Simulation summary

Hf₆GaSb₂ [No. 189] by DFT-PBEsol → unit cell volume 185.3 Å³, number of atoms in the cell 9
K₃Cu₃P₂ [No. 166] by PET-OMAD-S (machine-learned potential) → unit cell volume (hexagonal axes) 538.2 Å³, number of atoms in the cell 24, volume per atom 22.42 Å³
Ga7P3As3Sb [Imm2] by GFN1-xTB (tight binding) → unit cell volume (28 atoms) 670.8 Å³
VMo₂Al [No. 40] by DFT-r2SCAN → unit-cell volume 233.9 Å³, number of atoms in the cell 16, volume per atom 14.62 Å³